Computed values

## CuZrN2 (space group P6_3/mmc)
r²SCAN results
cell volume: 110.4 Å³
number of atoms in the cell: 8

## RbYAg8 (space group C2/m)
PBE results
unit cell volume: 467.6 Å³
number of formula units Z: 2